Simulation summary

Mg2Si2AsP3 (C2), (100) surface, ending in half a plane of P over MgSi, from the bulk band edges by r²SCAN -> E_vac − E_CBM 4.24 eV
Ga6Te3SeS2 (Cm), sheet, 1 layer by r2SCAN+D3(BJ) (remark: doubtful) -> E_vac − E_CBM 3.45 eV
MgZn3S4 (Pm), (011) surface, ending in Zn2S2 over MgZnS2, from the bulk band edges by HSE -> E_vac − E_CBM 3.48 eV
B-type scandium oxide(100) surface (#12), terminated by half a layer of O, with ScO beneath, from the bulk band edges by r²SCAN -> E_vac − E_CBM 3.03 eV
ZrSnS4, freestanding sheet by AM05 -> E_vac − E_CBM 6.29 eV
Ru2Ge3(001) surface (#116), terminated by half a layer of Ru, with 2 Ge beneath, from the bulk band edges by r²SCAN -> E_vac − E_CBM 3.61 eV
MgCd2Hg2S5(100) surface (#119), 6.2 Å film by GGA-PBEsol -> E_vac − E_CBM 4.38 eV
A-site-ordered perovskite CaCu3Mn4O12(310) surface, O-terminated, with 2 Mn (out of Cu2Mn2) and O beneath, from the bulk band edges by HSE -> E_vac − E_CBM 5.31 eV
PdSeI2 (P-1), (110) surface, 10.7 Å film by SCAN+rVV10 -> E_vac − E_CBM 5.16 eV
SrScAgTe3(100) surface (#11), 16.2 Å film by AM05 -> E_vac − E_CBM 4.48 eV
stillwellite-type BaBAsO5(11-20) surface, terminated by half a layer of O, with BaAs (out of BaBAs), 2 O and 2 B beneath, from the bulk band edges by r²SCAN -> E_vac − E_CBM 2.62 eV
Dy2Cu(SO4)2(TeO3)2(010) surface (#2), O-terminated, with O and Te beneath, from the bulk band edges by r²SCAN (remark: 4f levels left out) -> E_vac − E_CBM 5.17 eV
AlB2PAs2(100) surface (#44), 3.5 Å film by WC -> E_vac − E_CBM 4.10 eV
CdFe2O4 spinel ferrite(311) surface, terminated by half a layer of O, with O beneath, from the bulk band edges by HSE -> E_vac − E_CBM 3.03 eV
LaInPO (R-3m), (01-12) surface, ending in In over P, from the bulk band edges by r²SCAN -> E_vac − E_CBM 2.33 eV
K2U3O8(IO3)4 (P-1), (010) surface, ending in O over O and K, from the bulk band edges by r²SCAN -> E_vac − E_CBM 5.13 eV
Ga2Al3As3Sb2(010) surface (#44), 8.3 Å film by HLE17 -> E_vac − E_CBM 4.61 eV
Cu6Fe2SnS8(111) surface (#115), Cu2FeSnS4-terminated, with Cu4FeS4 beneath, from the bulk band edges by r²SCAN -> E_vac − E_CBM 5.22 eV
Ca5Cu6O12(010) surface (#13), terminated by 3 Ca (out of 5 Ca), with 4 O, Cu6O4, 4 O, 5 Ca, 2 O and 2 O beneath, from the bulk band edges by r²SCAN (remark: The ionisation energy lies outside the usual range, so it may be wrong) -> E_vac − E_CBM 1.26 eV
Al3As2Sb(10-10) surface (#186), 7.1 Å film by LDA -> E_vac − E_CBM 3.96 eV
strontium metasilicate(001) surface (#19), O-terminated, with Sr beneath, from the bulk band edges by HSE -> E_vac − E_CBM 0.35 eV
half-Heusler LiCdAs(110) surface, LiCdAs-terminated, with LiCdAs beneath, from the bulk band edges by HSE -> E_vac − E_CBM 3.77 eV
Sr4BiSbO(110) surface (#107), terminated by half a layer of Sr, with Sr2BiSbO beneath, from the bulk band edges by r2SCAN+rVV10 -> E_vac − E_CBM 1.21 eV
Ba2ZnSe3(100) surface (#62), Ba-terminated, with Se, half a layer of Ba, Se, Zn and Se beneath, from the bulk band edges by HSE -> E_vac − E_CBM 0.72 eV
tin selenohypodiphosphate(011) surface (#14), Se-terminated, with Sn beneath, from the bulk band edges by HSE -> E_vac − E_CBM 3.99 eV
TlCuBiCl6 (C2), (100) surface, 13.8 Å film by HSE -> E_vac − E_CBM 5.35 eV
BiMgVO5(010) surface (#14), O-terminated, with O beneath, from the bulk band edges by HSE -> E_vac − E_CBM 4.28 eV
Sr3Co2O5Cl2(110) surface (#44), CoO-terminated, with O beneath, from the bulk band edges by r2SCAN+U -> E_vac − E_CBM 4.96 eV
antimony selenide(100) surface (#11), Se-terminated, with SbSe beneath, from the bulk band edges by r2SCAN+rVV10 -> E_vac − E_CBM 4.60 eV; vs measured: Sb2Se3 (Pnma): surface electron affinity 4.15 eV
PbSn3Te4(201) surface (#65), PbSn3Te4-terminated, with PbSn3Te4 beneath, from the bulk band edges by r2SCAN+rVV10 -> E_vac − E_CBM 3.76 eV
YBiO4(111) surface (#13), terminated by half a layer of O, with O, half a layer of O and O beneath, from the bulk band edges by r²SCAN -> E_vac − E_CBM 5.87 eV
Sm3MnAlS7(11-20) surface (#173), terminated by half a layer of S, with S (out of SmS2), Sm, SmS (out of SmS2), half a layer of S and Sm beneath, from the bulk band edges by r²SCAN (remark: 4f levels left out) -> E_vac − E_CBM 4.08 eV